crystal  space group  method  remark  result
BiSbSr2Zn  Cmc2_1  r2SCAN+rVV10 and r2SCAN  -  stiffness coefficient c44 15.8 GPa; stiffness coefficient c55 27.7 GPa; stiffness coefficient c66 33.3 GPa
La2NiPt3Ga4  P-4m2  r2SCAN meta-GGA  elastically unstable  stiffness coefficient c11 163 GPa; stiffness coefficient c12 89.9 GPa; stiffness coefficient c13 114 GPa; stiffness coefficient c33 151 GPa; stiffness coefficient c44 14.9 GPa; stiffness coefficient c66 -4.0 GPa
Fe2Ge2Tm  I4/mmm  r2SCAN meta-GGA  -  stiffness coefficient c11 171 GPa; stiffness coefficient c12 102 GPa; stiffness coefficient c13 76.7 GPa; stiffness coefficient c33 201 GPa; stiffness coefficient c44 56.6 GPa; stiffness coefficient c66 85.0 GPa
Sr2FeAuO6  C2/m  r2SCAN+U  -  stiffness coefficient c11 274 GPa; stiffness coefficient c12 93.1 GPa; stiffness coefficient c13 115 GPa; stiffness coefficient c22 261 GPa; stiffness coefficient c23 114 GPa; stiffness coefficient c33 265 GPa
CaGa4Sr2  Immm  r2SCAN meta-GGA  -  stiffness coefficient c11 87.8 GPa; stiffness coefficient c12 24.3 GPa; stiffness coefficient c13 23.2 GPa; stiffness coefficient c22 49.8 GPa; stiffness coefficient c23 26.0 GPa; stiffness coefficient c33 56.6 GPa
C14H20N6O8S2Zn  P-1  r2SCAN+rVV10  -  stiffness coefficient c45 3.3 GPa; stiffness coefficient c46 0.5 GPa; stiffness coefficient c56 -0.3 GPa
hexagonal elpasolite AlCs2F6Na  -  r2SCAN meta-GGA  -  stiffness coefficient c11 70.6 GPa; stiffness coefficient c12 28.2 GPa; stiffness coefficient c13 24.8 GPa; stiffness coefficient c33 75.2 GPa; stiffness coefficient c44 19.7 GPa; stiffness coefficient c14 -2.4 GPa
MnZr5N6  C2/m  r2SCAN meta-GGA  -  stiffness coefficient c46 20.0 GPa
NiSi2Y2  C2/m  r2SCAN meta-GGA  -  stiffness coefficient c44 77.8 GPa; stiffness coefficient c55 60.4 GPa; stiffness coefficient c66 76.1 GPa; stiffness coefficient c15 -9.5 GPa; stiffness coefficient c25 4.5 GPa; stiffness coefficient c35 1.9 GPa
B2BaO6Y  R-3  r2SCAN meta-GGA  -  stiffness coefficient c15 -7.8 GPa
BaCaCdSb2  Cmc2_1  r2SCAN+rVV10  -  stiffness coefficient c11 88.2 GPa; stiffness coefficient c12 35.5 GPa; stiffness coefficient c13 19.0 GPa; stiffness coefficient c22 70.0 GPa; stiffness coefficient c23 16.1 GPa; stiffness coefficient c33 62.9 GPa
AsBeCsO4  Pna2_1  r2SCAN meta-GGA  -  stiffness coefficient c11 95.7 GPa; stiffness coefficient c12 53.1 GPa; stiffness coefficient c13 43.9 GPa; stiffness coefficient c22 85.3 GPa; stiffness coefficient c23 19.0 GPa; stiffness coefficient c33 100 GPa
MgPd4Sb  Cmmm  r2SCAN meta-GGA  -  stiffness coefficient c11 215 GPa; stiffness coefficient c12 131 GPa; stiffness coefficient c13 73.2 GPa; stiffness coefficient c22 170 GPa; stiffness coefficient c23 128 GPa; stiffness coefficient c33 211 GPa
BBa3PS7  Pnma  r2SCAN+rVV10  -  stiffness coefficient c11 59.7 GPa; stiffness coefficient c12 15.6 GPa; stiffness coefficient c13 30.1 GPa; stiffness coefficient c22 78.3 GPa; stiffness coefficient c23 17.1 GPa; stiffness coefficient c33 69.0 GPa
MgPt3Si4Y2  P-4m2  r2SCAN meta-GGA  -  stiffness coefficient c11 208 GPa; stiffness coefficient c12 79.0 GPa; stiffness coefficient c13 122 GPa; stiffness coefficient c33 207 GPa; stiffness coefficient c44 67.7 GPa; stiffness coefficient c66 54.5 GPa
B2Pt5  C2/c  r2SCAN meta-GGA  -  stiffness coefficient c11 286 GPa; stiffness coefficient c12 241 GPa; stiffness coefficient c13 203 GPa; stiffness coefficient c22 285 GPa; stiffness coefficient c23 241 GPa; stiffness coefficient c33 264 GPa
AsTe3Y3  P6_3/m  r2SCAN+rVV10  -  stiffness coefficient c11 57.1 GPa; stiffness coefficient c12 20.1 GPa; stiffness coefficient c13 18.1 GPa; stiffness coefficient c33 87.7 GPa; stiffness coefficient c44 18.9 GPa
KOs2O6  P-1  r2SCAN meta-GGA  -  stiffness coefficient c45 6.4 GPa; stiffness coefficient c46 -3.6 GPa; stiffness coefficient c56 -11.4 GPa
AlB4Ti3  Pmmm  r2SCAN meta-GGA  -  stiffness coefficient c11 508 GPa; stiffness coefficient c12 92.0 GPa; stiffness coefficient c13 82.7 GPa; stiffness coefficient c22 362 GPa; stiffness coefficient c23 117 GPa; stiffness coefficient c33 367 GPa
AuF6Sn  P-1  r2SCAN+rVV10  -  stiffness coefficient c11 67.8 GPa; stiffness coefficient c12 19.0 GPa; stiffness coefficient c13 40.9 GPa; stiffness coefficient c22 45.4 GPa; stiffness coefficient c23 24.6 GPa; stiffness coefficient c33 63.7 GPa
C2F5LaN4Sr3  Cm  r2SCAN meta-GGA  -  stiffness coefficient c44 36.1 GPa; stiffness coefficient c55 34.9 GPa; stiffness coefficient c66 18.9 GPa; stiffness coefficient c15 0.6 GPa; stiffness coefficient c25 5.9 GPa; stiffness coefficient c35 1.3 GPa
Ti3NbFe  C2/m  r2SCAN meta-GGA  -  stiffness coefficient c44 51.7 GPa; stiffness coefficient c55 53.4 GPa; stiffness coefficient c66 29.8 GPa; stiffness coefficient c15 -2.7 GPa; stiffness coefficient c25 -1.9 GPa; stiffness coefficient c35 12.8 GPa
Ga2Rh5Si  Pbam  r2SCAN meta-GGA  -  stiffness coefficient c44 107 GPa; stiffness coefficient c55 115 GPa; stiffness coefficient c66 91.7 GPa
NaCrF4  P21/c  r2SCAN+U  -  stiffness coefficient c46 -1.1 GPa
F12NiP2  P-1  r2SCAN+U+rVV10  -  stiffness coefficient c11 62.9 GPa; stiffness coefficient c12 18.1 GPa; stiffness coefficient c13 13.5 GPa; stiffness coefficient c22 95.2 GPa; stiffness coefficient c23 18.5 GPa; stiffness coefficient c33 42.8 GPa
Ag2CrO2  P-3m1  r2SCAN+U  -  stiffness coefficient c11 230 GPa; stiffness coefficient c12 83.1 GPa; stiffness coefficient c13 81.7 GPa; stiffness coefficient c33 314 GPa; stiffness coefficient c44 14.2 GPa; stiffness coefficient c14 -3.7 GPa
Li3Sc(BO3)2  P21/c  r2SCAN meta-GGA  -  stiffness coefficient c11 234 GPa; stiffness coefficient c12 46.7 GPa; stiffness coefficient c13 46.0 GPa; stiffness coefficient c22 146 GPa; stiffness coefficient c23 73.5 GPa; stiffness coefficient c33 187 GPa
NbSnTi6  Amm2  r2SCAN meta-GGA  -  stiffness coefficient c11 166 GPa; stiffness coefficient c12 115 GPa; stiffness coefficient c13 54.0 GPa; stiffness coefficient c22 147 GPa; stiffness coefficient c23 87.9 GPa; stiffness coefficient c33 196 GPa
Ni5V(PO4)6  R3  r2SCAN+U  -  stiffness coefficient c15 0.4 GPa
Ca2MgRh2Sn3  Cm  r2SCAN meta-GGA  -  stiffness coefficient c46 2.1 GPa
Zr4GeSb7  Pm  r2SCAN meta-GGA  -  stiffness coefficient c44 52.0 GPa; stiffness coefficient c55 61.4 GPa; stiffness coefficient c66 82.2 GPa; stiffness coefficient c15 -1.6 GPa; stiffness coefficient c25 -3.0 GPa; stiffness coefficient c35 2.6 GPa
K2Pt(CN)4Cl2  P21/c  r2SCAN meta-GGA  -  stiffness coefficient c11 31.1 GPa; stiffness coefficient c12 10.5 GPa; stiffness coefficient c13 14.5 GPa; stiffness coefficient c22 17.7 GPa; stiffness coefficient c23 6.6 GPa; stiffness coefficient c33 26.9 GPa